Simulation summary

hexagonal rubidium silver sulfide RbAgS (space group P-6m2) by MACE-MPA-0 (machine-learned potential) => conventional cell volume 84.34 Å³, number of atoms in the cell 3
cubic calcium thiosilicate (space group Fd-3m) by r2SCANh => unit cell volume (Z = 8) 1254 Å³
monoclinic cesium tin fluoride Cs3SnF5 (space group Pc) by r2SCAN+rVV10 => conventional cell volume (Z = 2) 423.2 Å³
rhombohedral SnGeSi6 (space group R3m) by SevenNet-0 (machine-learned potential) => volume of the conventional unit cell (hexagonal axes) 532.1 Å³, number of formula units Z 3, volume per atom 22.17 Å³
cubic potassium magnesium nickel fluoride K4MgNi3F12 (space group Im-3m) by r2SCAN (remark: not the ground state) => cell volume V 510.6 Å³, number of formula units Z 2
orthorhombic HfGe2TiO8 (space group Cmm2) by r2SCAN => unit-cell volume 249.3 Å³, number of formula units Z 2
Cu6CrO8 (space group Fm-3m) by r2SCAN+U => cell volume (60 atoms) 736.2 Å³
wilkmanite (trinickel tetraselenide) by SevenNet-l3i5 (machine-learned potential) => volume of the unit cell 234.7 Å³, number of atoms in the cell 14
cubic lead zirconium tin oxide Pb2ZrSnO6 (space group Fm-3m) by AM05 => cell volume (40 atoms) 553.2 Å³
monoclinic zirconium trisulphide (space group P21/m) by rev-vdW-DF2 => unit cell volume 165.7 Å³, number of atoms in the cell 8, volume per atom 20.71 Å³
Ba2AuO2Cl (space group R-3m) by PBEsol => unit cell volume (hexagonal axes) 453.1 Å³, number of atoms in the cell 18
monoclinic yttrium bismuth oxide YBi3O6 (space group P2/c) by r2SCAN+U => unit cell volume 345.2 Å³, number of formula units Z 2, volume per atom 17.26 Å³
NbWTe4 (space group P-6m2) by rev-vdW-DF2 => unit-cell volume 156.0 Å³, number of atoms in the cell 6, volume per atom 25.99 Å³
SrSnSSe (space group Pmm2) by PBEsol => unit cell volume 109.0 Å³, number of formula units Z 1
TiTaGaC (space group P-3m1) by PBEsol => unit cell volume 109.4 Å³, number of formula units Z 2
Al3PAs2 (space group Cc) by PBEsol => cell volume V 529.4 Å³, number of atoms in the cell 24, volume per atom 22.06 Å³
orthorhombic PrMnCu10 intermetallic (space group Cmmm) by PBE => cell volume (Z = 4) 681.1 Å³
monoclinic NiAg2Cu3 intermetallic (space group C2/m) by EAM (force field) => unit cell volume 166.9 Å³, number of formula units Z 2, volume per atom 13.91 Å³
tetragonal Al4P3Bi (space group I-42m) by PBEsol => volume of the unit cell (Z = 2) 364.4 Å³, volume per atom 22.77 Å³
rhombohedral yttrium rubidium oxide YRbO2 (space group R-3m) by HSE06 => volume of the unit cell (hexagonal axes) 233.5 Å³, number of formula units Z 3
La2IrIn8 (space group P4/mmm) by r2SCAN => cell volume V (11 atoms) 278.3 Å³, volume per atom 25.30 Å³
tetragonal zirconium bismuth oxide Zr2BiO2 (space group I4/mmm) by MACE-MPA-0 (machine-learned potential) => cell volume 164.5 Å³, number of atoms in the cell 10
monoclinic V2CAs2 (space group C2/m) by r2SCAN+D3(BJ) => unit cell volume (Z = 2) 145.5 Å³
monoclinic lanthanum copper oxide LaCu2O4 (space group C2/c) by r2SCAN => unit cell volume 336.6 Å³, number of formula units Z 4